Crystal  Space group  Functional  Remark  Result
silver tetrathiophosphate (Ag$_3$PS$_4$)  No. 31  r2SCAN+rVV10  -  unit cell volume (Z = 2) 333.8 Å³; volume per atom 20.86 Å³
Cu$_2$Al$_3$  No. 164  PBEsol  -  unit cell volume (Z = 1) 72.43 Å³; volume per atom 14.49 Å³
Sr$_2$RuMnO$_6$  No. 87  PBE+U  -  unit-cell volume 248.8 Å³; number of formula units Z 2
Ba$_2$BiHgO$_6$  No. 148  r2SCAN  -  cell volume V (hexagonal axes, 30 atoms) 472.5 Å³; volume per atom 15.75 Å³
FeRu$_5$Si$_4$  No. 123  PET-OMat-S (machine-learned potential)  not the ground state  unit-cell volume (Z = 1) 127.6 Å³; volume per atom 12.76 Å³
CsAu  Pm-3m  r2SCAN+rVV10  -  cell volume V (Z = 1) 73.54 Å³
Sc3Pt4Al4  Immm  r2SCAN  -  unit-cell volume (22 atoms) 383.5 Å³
CaYNi4  F-43m  r2SCAN  -  unit cell volume 359.8 Å³; number of formula units Z 4
calcium indium sulfide (CaIn$_2$S$_4$)  No. 66  r2SCAN+D3(BJ)-ATM  -  unit-cell volume 672.1 Å³; number of atoms in the cell 28; volume per atom 24.00 Å³
CaCuGe  No. 187  r2SCAN  -  cell volume V (Z = 1) 59.70 Å³; volume per atom 19.90 Å³
RhIrZn$_4$Si$_2$  No. 187  r2SCAN  -  unit cell volume 116.4 Å³; number of formula units Z 1
V6W5Mo  Immm  r2SCAN  -  unit cell volume 345.2 Å³; number of atoms in the cell 24
Co2PdAl4  I4/mmm  r2SCAN  -  volume of the unit cell 195.2 Å³; number of atoms in the cell 14; volume per atom 13.94 Å³
Ti$_3$Ir$_2$NiZn$_2$Si  No. 38  PBEsol  -  unit cell volume 251.5 Å³; number of formula units Z 2
WSnPtS$_6$  No. 8  r2SCAN+rVV10  -  volume of the unit cell 372.3 Å³; number of formula units Z 2; volume per atom 20.68 Å³
phosphoryl bromide (POBr$_3$)  No. 62  HSE06+D3  -  volume of the conventional unit cell 571.2 Å³; number of formula units Z 4
melilite-type Ca$_2$ZnGe$_2$O$_7$  -  r2SCAN  -  volume of the conventional unit cell 326.4 Å³; number of formula units Z 2
CuGaW$_2$O$_8$  No. 3  PET-OMat-S+D3(BJ) (machine-learned potential)  -  unit cell volume 132.3 Å³; number of formula units Z 1
C$_{24}$H$_{28}$Cl$_4$N$_4$O$_4$Pt  No. 2  r2SCAN+rVV10  -  unit cell volume (65 atoms) 694.2 Å³
Ba$_5$C$_{24}$F$_8$  No. 147  r2SCAN  -  unit cell volume 484.0 Å³; number of formula units Z 1
Zr$_2$WPd  No. 123  r2SCAN  -  cell volume V 74.52 Å³; number of atoms in the cell 4
Cd$_7$HgS$_7$Se  No. 160  PBEsol  -  volume of the unit cell (hexagonal axes, 48 atoms) 1215 Å³; volume per atom 25.30 Å³
Ge2Sb2Se5  Cm  PET-MAD-S 1.6 (machine-learned potential)  -  unit-cell volume 485.5 Å³; number of atoms in the cell 18
PtS  R3m  HISS  -  volume of the unit cell (hexagonal axes, 18 atoms) 297.6 Å³